Task: estimate the derived from HSE06, and from the study of self-trapping (r2SCAN+rVV10, with the carrier's self-interaction removed), with any spin-orbit correction result for rubidium oxalate (Pbam, No. 55).
Answer: calculated band gap (including any spin-orbit correction) minus the self-trapped hole level depth 1.50 eV

Q: What does r2SCAN+rVV10 give for BaSrCu3 (P3m1)?
A: The monolayer thickness t (top to bottom atomic plane) is 5.05 angstrom, the layer strain upon isolation from the bulk is 0.2 %, the interlayer spacing in the crystal is 8.98 angstrom and the nearest atom-pair distance across the interlayer gap is 4.54 angstrom.

Q: What does r²SCAN give for PZT 50/50 (Cm, No. 8) (remark: signs depend on the cell's orientation)?
A: The r53^ion is 24.0 pm/V, the r33^ion is -11.7 pm/V, the r11^ion is 8.75 pm/V, the r23^ion is -7.53 pm/V, the r13^ion is 5.17 pm/V and the r31^ion is 3.58 pm/V.

Q: What does r²SCAN give for Y4Mg3Ni intermetallic (P4/mmm, No. 123)?
A: The density of states at the Fermi level is 0.78 per eV per atom.

Q: What does r²SCAN give for Y4GaSn3 intermetallic (Pmm2, No. 25)?
A: The average Bader volume of Y is 18.2 Å3, the average Bader volume of Ga is 30.9 Å3 and the average Bader volume of Sn is 36.5 Å3.

Q: What does r2SCAN+U+rVV10 give for Bi2FeO5 (bismuth iron oxide) (Cmc21, No. 36)?
A: The total magnetic moment per atom is 0.00 μB per atom.

Q: What does r2SCAN+rVV10 give for Cu2CdGeTeSe3 (Cm, No. 8)?
A: The avg. Bader charge (Cu) is 0.37 e, the avg. Bader charge (Cd) is 0.74 e, the avg. Bader charge (Ge) is 0.82 e, the avg. Bader charge (Te) is -0.34 e and the avg. Bader charge (Se) is -0.65 e.

Q: What does r2SCAN shifted to the HSE06 gap give for Ti(PO4)F (C2/c, No. 15)?
A: The RI (long-wavelength limit) is 1.88, the ε_∞ is 3.52, the refractive index n (λ = 589 nm) is 1.93, the long-wavelength birefringence is 0.184, the birefringence at 589 nm is 0.216 and the Abbe number (ν_d) is 21.

Task: estimate the r2SCAN with HSE06 band edges result for a Pt3In/GaN(000-1) Schottky contact (remark: this method failed its lab check).
Answer: φ_Bn 1.92 eV and φ_Bp 1.23 eV

Q: What does r2SCAN and HSE06 give for Tm2Cu(SO4)2(TeO3)2 (P-1, No. 2)?
A: The maximum polar-mode LO frequency ω_LO is 1252 1/cm.

Q: What does r²SCAN give for Ti6VIr5 intermetallic (Cmmm, No. 65)?
A: The R(450 nm) is 49 %, the R(550 nm) is 57 %, the R(633 nm) is 62 % and the R(650 nm) is 62 %.

Task: estimate the r²SCAN result for anti-ThCr2Si2-type Ho2BiO2.
Answer: second-order elastic constant C11 153 GPa, second-order elastic constant C12 75.7 GPa, second-order elastic constant C13 37.2 GPa, second-order elastic constant C33 124 GPa, second-order elastic constant C44 23.7 GPa and second-order elastic constant C66 65.3 GPa

Q: What does HSE06 give for B11 TiAg?
A: The minimum optical phonon frequency ω_min at the Γ point (imaginary modes negative) is 88.26 1/cm.

Q: What does r²SCAN give for Zn2InGa5 intermetallic (Immm, No. 71)?
A: The plasma energy ħω_p is 7.17 eV, the rms band velocity at the Fermi level is 10.5 ×10⁵ m/s, the figure of merit ρ_0λ is 10.7 ×10⁻¹⁶ Ω m², the minimum plasma energy ħω_p is 6.54 eV, the ω_p,max is 8.01 eV and the ρ × λ (best axis) is 9.12 ×10⁻¹⁶ Ω m².

Task: estimate the r²SCAN result for GdWO4Cl (C2/m).
Answer: second-order elastic constant C46 3.8 GPa

Q: What does r²SCAN give for BaY2PtO5 (barium yttrium platinum oxide) (P4/mbm, No. 127) (at T = 600 K)?
A: The median phonon MFP for thermal transport is 3.2 nm, the median group speed of heat-conducting phonon modes is 2.6 km/s and the median phonon scattering time for heat-carrying modes is 1.7 ps.

Task: estimate the MGGAC result for C20H17ClN2O4 (P1, No. 1) (at p = 8 GPa).
Answer: calculated band gap 3.36 eV

Q: What does r²SCAN give for Ni4CuAu intermetallic (P-3m1, No. 164) (m/n superlattice, m = 1, n = 1) (remark: doubtful: it includes the strain energy of another functional's geometry)?
A: The E_f is 0.19 eV per atom.

Q: What does r2SCAN+rVV10 give for CdTlSb (Pnma)?
A: The reflectance trough wavelength is 700 nm and the dip reflectance is 52 %.

Task: estimate the r2SCAN+rVV10 result for Sr2TeS (P4/mmm, No. 123).
Answer: Sr–S nearest-neighbor distance 3.19 angstrom and Sr–Te nearest-neighbor distance 3.19 angstrom

Q: What does r²SCAN give for K7SrLu2B15O30 (R32, No. 155)?
A: The second-order elastic constant C11 is 76.1 GPa, the second-order elastic constant C12 is 36.1 GPa, the second-order elastic constant C13 is 42.1 GPa, the second-order elastic constant C33 is 84.2 GPa, the second-order elastic constant C44 is 36.9 GPa and the second-order elastic constant C14 is 20.5 GPa.

Task: estimate the r2SCAN+rVV10 with HSE06 band edges result for a substitutional F impurity at the Te site (F_Te) in Ag2SnTeSe2 (Cmc21, No. 36) (under the most favorable growth conditions for the defect).
Answer: formation energy in the +1 charge state with the Fermi level at the valence band maximum 1.32 eV and formation energy in the -1 charge state with the Fermi level at the valence band maximum 1.80 eV

Q: What does r²SCAN give for VPtB (Cmcm)?
A: The V_zz(V) is 1.72 ×10²¹ V/m², the vanadium electric field gradient (EFG) asymmetry parameter is 0.07, the V quadrupolar coupling magnitude is 2.16 MHz and the V NQR frequency ν_NQR (highest line) is 0.464 MHz.

Q: What does r²SCAN give for Zn2(HPO3)2·5H2O (P-1)?
A: The valence-band separation E_v1 − E_v2 is 0.00 eV.